Computed values

LiHgNpCl6 (P312) | r2SCAN+rVV10 shifted to the HSE06 gap | computed onset above band gap 0.12 eV | onset of direct absorption at 10 per μm 2.09 eV | direct absorption at 589 nm 11 per μm | efficiency of an ideal solar cell 0.5 μm thick by direct absorption 20.9 %
Ti15VO24 (P1) | r2SCAN+U shifted to the HSE06 gap | computed onset above band gap 0.06 eV | onset of direct absorption at 10 per μm 1.91 eV | direct absorption at 589 nm 21 per μm | efficiency of an ideal solar cell 0.5 μm thick by direct absorption 27.4 %
GdIBr (Pm) | r2SCAN+rVV10 shifted to the HSE06 gap | computed onset above band gap 0.01 eV | onset of direct absorption at 10 per μm 1.28 eV | direct absorption at 589 nm 15 per μm | efficiency of an ideal solar cell 0.5 μm thick by direct absorption 33.0 %
Al2SiSe (I-42d) | r2SCAN shifted to the HSE06 gap | computed onset above band gap 0.67 eV | onset of direct absorption at 10 per μm 2.81 eV | direct absorption at 589 nm 0.050 per μm | efficiency of an ideal solar cell 0.5 μm thick by direct absorption 10.0 %
Fe(NH3)2C2O4 (C2/c) | r2SCAN+U+rVV10 shifted to the HSE06 gap | computed onset above band gap 0.00 eV | onset of direct absorption at 10 per μm 5.79 eV | direct absorption at 589 nm 0.00 per μm | efficiency of an ideal solar cell 0.5 μm thick by direct absorption 6.1 %
Tl4BiCl7 (C2/m) | r2SCAN shifted to the HSE06 gap+SOC | computed onset above band gap 0.18 eV | onset of direct absorption at 10 per μm 2.37 eV | direct absorption at 589 nm 0.69 per μm | efficiency of an ideal solar cell 0.5 μm thick by direct absorption 19.0 %
TbYbS3 (Cmcm) | r2SCAN shifted to the HSE06 gap (remark: 4f levels left out) | computed onset above band gap 0.09 eV | onset of direct absorption at 10 per μm 1.83 eV | direct absorption at 589 nm 58 per μm | efficiency of an ideal solar cell 0.5 μm thick by direct absorption 26.9 %
perovskite strontium tantalum oxynitride | r2SCAN shifted to the HSE06 gap | computed onset above band gap 0.16 eV | onset of direct absorption at 10 per μm 2.61 eV | direct absorption at 589 nm 0.0090 per μm | efficiency of an ideal solar cell 0.5 μm thick by direct absorption 16.9 %
NbO2 (niobium dioxide) (P21/c) | r2SCAN shifted to the HSE06 gap | computed onset above band gap 0.40 eV | onset of direct absorption at 10 per μm 1.74 eV | direct absorption at 589 nm 38 per μm | efficiency of an ideal solar cell 0.5 μm thick by direct absorption 20.9 %
CaMgSi (Pnma) | r2SCAN shifted to the HSE06 gap | computed onset above band gap 0.80 eV | onset of direct absorption at 10 per μm 1.62 eV | direct absorption at 589 nm 58 per μm | efficiency of an ideal solar cell 0.5 μm thick by direct absorption 3.1 %
Mn6O7F5 (Amm2) | r2SCAN+U shifted to the HSE06 gap | computed onset above band gap 0.24 eV | onset of direct absorption at 10 per μm 2.94 eV | direct absorption at 589 nm 0.00 per μm | efficiency of an ideal solar cell 0.5 μm thick by direct absorption 11.3 %
Na4NdHo3Te8 (R-3m) | r2SCAN+rVV10 shifted to the HSE06 gap (remark: 4f levels left out) | computed onset above band gap 1.03 eV | onset of direct absorption at 10 per μm 2.87 eV | direct absorption at 589 nm 0.15 per μm | efficiency of an ideal solar cell 0.5 μm thick by direct absorption 8.5 %
FeScIrO6 (P-31c) | r2SCAN+U shifted to the HSE06 gap | computed onset above band gap 0.39 eV | onset of direct absorption at 10 per μm 1.89 eV | direct absorption at 589 nm 23 per μm | efficiency of an ideal solar cell 0.5 μm thick by direct absorption 21.2 %
FeTi2O5 (iron dititanate) (C2/c) | r2SCAN+U shifted to the HSE06 gap | computed onset above band gap 0.09 eV | onset of direct absorption at 10 per μm 2.35 eV | direct absorption at 589 nm 4.4 per μm | efficiency of an ideal solar cell 0.5 μm thick by direct absorption 20.4 %
Cr2Ti3V(PO4)6 (P1) | r2SCAN+U shifted to the HSE06 gap | computed onset above band gap 0.00 eV | onset of direct absorption at 10 per μm 1.66 eV | direct absorption at 589 nm 0.85 per μm | efficiency of an ideal solar cell 0.5 μm thick by direct absorption 22.1 %
CeMgPN (R-3m) | r2SCAN shifted to the HSE06 gap | computed onset above band gap 0.18 eV | onset of direct absorption at 10 per μm 2.10 eV | direct absorption at 589 nm 10 per μm | efficiency of an ideal solar cell 0.5 μm thick by direct absorption 23.0 %
K2CmF7 (C2/c) | r2SCAN shifted to the HSE06 gap | computed onset above band gap 0.01 eV | onset of direct absorption at 10 per μm 1.06 eV | direct absorption at 589 nm 15 per μm | efficiency of an ideal solar cell 0.5 μm thick by direct absorption 31.1 %
Ce2(CN2)NBr (Cmmm) | r2SCAN shifted to the HSE06 gap | computed onset above band gap 0.04 eV | onset of direct absorption at 10 per μm 2.21 eV | direct absorption at 589 nm 6.0 per μm | efficiency of an ideal solar cell 0.5 μm thick by direct absorption 22.5 %
CaV2O4 (Fddd) | r2SCAN+U shifted to the HSE06 gap | computed onset above band gap 0.15 eV | onset of direct absorption at 10 per μm 2.94 eV | direct absorption at 589 nm 0.00 per μm | efficiency of an ideal solar cell 0.5 μm thick by direct absorption 7.1 %
KLuTe2 (P63/mmc) | r2SCAN+rVV10 shifted to the HSE06 gap | computed onset above band gap 1.02 eV | onset of direct absorption at 10 per μm 3.19 eV | direct absorption at 589 nm 0.00 per μm | efficiency of an ideal solar cell 0.5 μm thick by direct absorption 2.6 %
CaYAuTe3 (P21/m) | r2SCAN+rVV10 shifted to the HSE06 gap | computed onset above band gap 0.11 eV | onset of direct absorption at 10 per μm 2.33 eV | direct absorption at 589 nm 5.8 per μm | efficiency of an ideal solar cell 0.5 μm thick by direct absorption 19.5 %
Ag3Cr3TiS8 (Cm) | r2SCAN shifted to the HSE06 gap | computed onset above band gap 0.09 eV | onset of direct absorption at 10 per μm 2.07 eV | direct absorption at 589 nm 12 per μm | efficiency of an ideal solar cell 0.5 μm thick by direct absorption 28.5 %
Na3As (P63/mmc) | r2SCAN shifted to the HSE06 gap | computed onset above band gap 0.07 eV | onset of direct absorption at 10 per μm 2.26 eV | direct absorption at 589 nm 8.9 per μm | efficiency of an ideal solar cell 0.5 μm thick by direct absorption 23.0 %
CsLiNbCl6 (P-31c) | r2SCAN+rVV10 shifted to the HSE06 gap | computed onset above band gap 0.01 eV | onset of direct absorption at 10 per μm 4.42 eV | direct absorption at 589 nm 0.00 per μm | efficiency of an ideal solar cell 0.5 μm thick by direct absorption 8.6 %
S (sulfur) (P212121) | r2SCAN+rVV10 shifted to the HSE06 gap | computed onset above band gap 0.32 eV | onset of direct absorption at 10 per μm 3.48 eV | direct absorption at 589 nm 0.00 per μm | efficiency of an ideal solar cell 0.5 μm thick by direct absorption 6.8 %